Calculated properties

Formula	Symmetry	System	Theory	Result	experiment
La3CuGe2	Pnma	-	DFT-r2SCAN	density 6.44 g/cm³; energy above competing phases 28 meV/atom; cohesive energy 4.67 eV/atom; states at Fermi level 0.42 per eV per atom	-
NaCu2NbS4	Ama2	-	DFT-r2SCAN	density 3.22 g/cm³; energy above competing phases 24 meV/atom; cohesive energy 4.28 eV/atom	-
Nd5Fe2O12	C2	-	r2SCAN+U	density 6.33 g/cm³; energy above competing phases 61 meV/atom	-
CdRh2Se4	Fd-3m	-	DFT-r2SCAN	density 6.88 g/cm³; energy above competing phases -1 meV/atom; cohesive energy 3.73 eV/atom	-
TmPtOS2Cl	P-3m1	-	vdW-DF-cx	density 7.17 g/cm³; energy above competing phases 18 meV/atom	-
GeTe	Pmc21	-	r2SCAN+D4	density 5.93 g/cm³	GeTe (R3m): density 6.2 g/cm³
BP	P63/mmc	-	DFT-PBE	density 1.74 g/cm³; energy above competing phases 379 meV/atom; cohesive energy 4.91 eV/atom	BP (F-43m): cohesive energy 229 kcal/mol (four-coordinate structure); BP (cubic, F-43m): density 2.97 g/cm³ (theoretical density)
CsBrClF	Cm	-	r2SCAN+rVV10	density 3.65 g/cm³; cohesive energy 2.72 eV/atom	-
ScBiPo3	C2/m	-	DFT-r2SCAN	density 8.07 g/cm³; energy above competing phases 35 meV/atom; cohesive energy 3.17 eV/atom	-
TaHS	P-3m1	-	DFT-r2SCAN	density 8.57 g/cm³; energy above competing phases 86 meV/atom; cohesive energy 5.08 eV/atom; states at Fermi level 0.17 per eV per atom	-
Sr2As	I4/mmm	-	DFT-r2SCAN	density 4.21 g/cm³; energy above competing phases 88 meV/atom; cohesive energy 3.20 eV/atom; states at Fermi level 0.24 per eV per atom	-
NaNO3	C2221	-	DFT-r2SCAN	density 2.18 g/cm³; energy above competing phases 64 meV/atom; cohesive energy 3.81 eV/atom	NaNO3 (R-3c): density 2.257 g/cm³ (given as specific gravity), cohesive energy 1795.4 kJ/mol (enthalpy of atomisation at 298.15 K)
CaPb	Pm-3m	-	DFT-PBE	density 6.65 g/cm³; energy above competing phases 8 meV/atom; cohesive energy 2.94 eV/atom; states at Fermi level 0.51 per eV per atom	-
RbFeO2	Pna21	-	r2SCAN+U	density 4.17 g/cm³	-
Ta5W2Re	I4/mmm	non-spin-polarized	DFT-r2SCAN	density 17.91 g/cm³; states at Fermi level 0.859 per eV per atom	-
LuPdGa	P-62m	-	DFT-PBE	density 10.17 g/cm³; energy above competing phases 8 meV/atom; cohesive energy 4.36 eV/atom; states at Fermi level 0.73 per eV per atom	-